Simulation summary

- BaCrO7P2 [No. 2], at 600 K: r2SCAN+U lattice thermal conductivity within one 100 nm grain (a) 1.9 W/(m K), lattice thermal conductivity within one 100 nm grain (b) 0.64 W/(m K), lattice thermal conductivity within one 100 nm grain (c) 1.0 W/(m K)
- NbV3Ir4 [I4/mmm]: r²SCAN (remark: doubtful: the cell and its end members may not have kept one structure) energy of mixing from NbIr and VIr in the P4/mmm structure 27.11 meV/atom
- (11-20) C2NbTa2W surface [No. 156], 7.7 Å film: PET-OMat-S (machine-learned potential) surface energy 3.16 J/m2
- Y on AlAs(001): r²SCAN interface energy -2.19 J/m²
- SrHoSi4N7 [P63mc]: r²SCAN distance to the next valence band 0.33 eV
- AgCuZn [No. 129]: r²SCAN unscreened plasma energy of free electrons 8.69 eV, least unscreened plasma energy over polarisations 7.66 eV, lowest plasmon 2.85 eV, width of clear window above plasmon 0.00 eV, plasmonic quality −ε1/ε2 at 633 nm 6.2, sunlight absorbed by an opaque piece 14 %
- tetragonal barium tungsten oxide, -2% biaxial strain in the (001) plane: GW (G0W0 from HSE06) computed band gap 7.57 eV
- AsBInP [No. 25]: r²SCAN density 5.050 g/cm³, mean distance to the nearest neighbour 2.214 Å, lattice constant a 3.624 Å, lattice constant b 3.707 Å, lattice constant c 5.666 Å, mean distance from the B site to its 4 nearest neighbours 2.132 Å
- Li4O6RuSi [No. 5]: r²SCAN magnetic moment 0.17 μB/atom
- MgNi2Sc2 [No. 71]: r²SCAN resistivity times mean free path along worst axis 19.9 ×10⁻¹⁶ Ω m²
- B2MoV [No. 38]: r²SCAN shear modulus 225 GPa, Young's modulus 542 GPa, Poisson ratio 0.21, density 7.25 g/cm³, hydrostatic bulk modulus 307 GPa, universal anisotropy index 0.07
- Na2MgSi5O12 [P2/c], electrons: r2SCAN + SOC Seebeck coefficient at 600 K (doping 1e+18 per cm³) -479 μV/K, Seebeck coefficient at 600 K (doping 1e+19 per cm³) -284 μV/K, Seebeck coefficient at 600 K (doping 1e+20 per cm³) -113 μV/K